Simulation summary

At the r2SCAN+rVV10 with HSE06 band edges level, P42/mnm RuO2(100) on P2/c YTaO4(010) (remark: this method failed a lab check: a barrier's change between two metals on one substrate) shows an electron barrier height of 3.00 eV and a hole barrier height of 2.63 eV.
According to r2SCAN+rVV10, Ga4TeSe3 [P6_3mc, hexagonal] (at 600 K) has a median mean free path of heat carriers of 49 nm, a median group velocity of heat-carrying phonons of 2.0 km/s and a κ-weighted median phonon relaxation time of 19 ps.